DFT results

InGa2AlSb4 (space group I-4) was studied in LDA, where its unit cell volume (16 atoms) equals 468.9 Å³ and its volume per atom equals 29.31 Å³.

Within r²SCAN, Li2Pt3 (space group P-3m1) is found to have a unit cell volume (Z = 1) of 70.24 Å³.

Within rVV10, H2ScBr5 (space group P1) is found to have a cell volume (Z = 1) of 204.2 Å³ and a volume per atom of 25.53 Å³.

Within GGA-PBE, Al3B2P5 (space group Imm2) is found to have a cell volume V (20 atoms) of 337.6 Å³.

Within SevenNet-l3i5 (machine-learned potential), ordered GaSb0.8As0.2 (space group R3m) is found to have a volume of the conventional unit cell (hexagonal axes) of 842.2 Å³ and a number of atoms in the cell of 30.

Within HSE06, Zn4CuCaBaGe3 (space group P-4m2) is found to have a unit cell volume of 403.9 Å³ and a number of atoms in the cell of 20.

Within r²SCAN, VHfF6 (space group Fm-3m) is found to have a unit-cell volume (32 atoms) of 536.1 Å³.

Cr4NbSc (space group F-43m) was studied in HSE06, where its unit cell volume (24 atoms) equals 332.6 Å³ and its volume per atom equals 13.86 Å³.

Within GGA-PBEsol, TiWRe2 (space group Fm-3m) is found to have a unit cell volume (Z = 4) of 238.2 Å³.

Within SevenNet-l3i5 (machine-learned potential), Nb5ZrN6 (space group R32) is found to have a cell volume V (hexagonal axes) of 405.6 Å³, a number of formula units Z of 3 and a volume per atom of 11.27 Å³.

Within r²SCAN, Ta2Sb4O11 (space group P-1) is found to have a volume of the unit cell of 502.5 Å³ and a number of atoms in the cell of 34.

MgCl2 (space group Fm-3m) was studied in PET-MAD-S 1.6+D3(BJ) (machine-learned potential), where its unit cell volume equals 248.7 Å³, its number of formula units Z equals 4 and its volume per atom equals 20.72 Å³.

Within r²SCAN, Zn2MgCd3O6 (space group P31m) is found to have a cell volume V (Z = 1) of 167.3 Å³.

Within r²SCAN+rVV10, RuNbSe4 (space group P2/m) is found to have a volume of the conventional unit cell of 126.5 Å³, a number of formula units Z of 1 and a volume per atom of 21.08 Å³.

Within HSE06, CsLiCdTeSe (space group C2221) is found to have a cell volume V (Z = 4) of 641.0 Å³.

ZrCoO3 (space group R-3) was studied in GGA-PBEsol, where its unit cell volume (hexagonal axes) equals 337.2 Å³ and its number of atoms in the cell equals 30.

KInTe2O6 (space group Pnma) was studied in r²SCAN, where its cell volume V equals 651.2 Å³ and its number of atoms in the cell equals 40.

Within GGA-PBEsol, Ce2GaSb4As (space group I4mm) is found to have a cell volume V (Z = 2) of 377.6 Å³ and a volume per atom of 23.60 Å³.

PbZrBa2O6 (space group P4/mmm) was studied in SevenNet-l3i5 (machine-learned potential), where its volume of the conventional unit cell equals 159.1 Å³ and its number of formula units Z equals 1.

NiMgSc (space group Cmcm) was studied in r²SCAN, where its unit cell volume (12 atoms) equals 222.8 Å³.

ScNbIr6B (space group F-43m) was studied in MACE-MPA-0 (machine-learned potential), where its conventional cell volume (Z = 4) equals 517.5 Å³.

YRuGa5 (space group P4/mmm) was studied in vdW-DF-C09, where its volume of the conventional unit cell equals 126.1 Å³, its number of atoms in the cell equals 7 and its volume per atom equals 18.02 Å³.

Al3NiCoRh (space group P4mm) was studied in MACE-MPA-0 (machine-learned potential), where its volume of the conventional unit cell (Z = 1) equals 74.28 Å³.

Y2Mn2Te5 (space group Cm) was studied in r²SCAN+rVV10, where its unit cell volume equals 3560 Å³ and its number of atoms in the cell equals 108.